* Cs3SbO4 (space group Imm2): hybrid DFT (HSE06) computed energy gap 4.4 eV
* GaAl₂N₂As (space group P3m1): DFT (r2SCAN) a 3.372 Å, lattice parameter c 16.95 Å, crystal density 4.510 g/cm3, avg. NN distance rNN 2.010 Å
* YPt₄Sn₁₂ (space group Im3̄): DFT (r2SCAN) V/N 25 A^3/atom
* a-Ni₆₅Mg₂₂Mo₇Ta₆ (at.%): DFT (r2SCAN) (remark: a learned potential made the glass) mass per unit volume 7.821 g/cm3, average number of nearest neighbors per atom 12.187, mean bond length 2.627 Å, energy of formation -0.008 eV/atom